Calculated properties

* Cr3GaC [Cmcm]: DFT-r2SCAN average Bader charge of Cr 0.76 e, average Bader charge of Ga -0.63 e, average Bader charge of C -1.64 e